Computed values

compound	symmetry	case	theory	result
CaY2SnO6	R3	Sc substituting for Ca, 1 in 4	DFT (PBEsol)	calculated largest spacing between adjacent energy levels near the Fermi level 3.228 eV; calculated energy separation between the highest filled and lowest empty states 0.000 eV
Rb$_3$Mg$_2$CdF$_9$	No. 164	-	DFT (r2SCAN)	Rb 4p PDOS per atom integrated over occupied states 6.0; mean energy of the filled rubidium 4p states measured from the valence band edge -6.74 eV; Cd 4d PDOS per atom integrated over occupied states 9.9; mean energy of the filled cadmium 4d states measured from the valence band edge -4.54 eV; F 2p PDOS per atom integrated over occupied states 5.8; mean energy of the filled fluorine 2p states measured from the valence band edge -1.16 eV
Y$_3$Zn$_4$Sn$_4$	No. 71	-	DFT (r2SCAN)	lightness in the CIE L*a*b* color space 77; redness (a*) 2; CIELAB b* (+ yellow, − blue) 0.00; metric chroma C*$_{ab}$ 2
CoSiF$_6$	No. 148	at 300 K	r2SCAN+U	lattice contribution to the thermal conductivity 6.0 W m-1 K-1; isotopically pure lattice thermal conductivity 6.0 W m-1 K-1; lattice thermal conductivity at a grain size of 100 nm 4.5 W m-1 K-1; phonon thermal diffusivity 2.1 mm²/s; heat capacity at constant volume (C$_v$) 2.80 MJ/(m³ K); anharmonic phonon line width in % of frequency (heat-capacity-weighted average) 2.1